DFT results

crystal, symmetry, functional, result
YPt2, Fd-3m, GGA-PBEsol, unit cell volume 437.2 Å³; number of atoms in the cell 24
K4HBr3, Pm-3m, GGA-PBE, unit cell volume (8 atoms) 284.8 Å³
Sr3Zr3In2C2, P-4m2, MACE-MPA-0 (machine-learned potential), conventional cell volume 240.6 Å³; number of atoms in the cell 10
KNaCrO4, #156, r²SCAN, cell volume V 210.8 Å³; number of formula units Z 2
Zr3Si3N8, #5, SevenNet-0 (machine-learned potential), volume of the unit cell 341.4 Å³; number of formula units Z 2; volume per atom 12.19 Å³
SnGe2Si3N8, #166, r²SCAN, cell volume V (hexagonal axes) 402.8 Å³; number of formula units Z 3
Sn2GeSe6, P-31m, PBE+D3(BJ), cell volume (9 atoms) 221.5 Å³
Ge2TeS6, C2/m, r2SCAN+rVV10, volume of the conventional unit cell (Z = 2) 387.2 Å³
Ag4Bi3SbO4S4, #107, rev-vdW-DF2, volume of the conventional unit cell 562.7 Å³; number of atoms in the cell 32
InGaSeTe, #46, PET-MAD-S 1.6 (machine-learned potential), conventional cell volume 458.7 Å³; number of atoms in the cell 16
K9Y3Si12O32F2, #2, r²SCAN, unit cell volume 873.5 Å³; number of atoms in the cell 58
KCu2H3P2O8F2, #12, r2SCAN+U, volume of the unit cell 396.7 Å³; number of atoms in the cell 36
Mo3Re2S10, #8, rVV10, cell volume V (Z = 2) 553.1 Å³; volume per atom 18.44 Å³
TiP, P63/mmc, PET-MAD-S 1.6 (machine-learned potential), unit cell volume 124.2 Å³; number of atoms in the cell 8; volume per atom 15.53 Å³
TaNbW6, #123, PET-OMAD-S (machine-learned potential), unit-cell volume (8 atoms) 128.7 Å³
PCl2, #2, PET-OMAD-S+D3(BJ) (machine-learned potential), unit cell volume (6 atoms) 146.8 Å³; volume per atom 24.47 Å³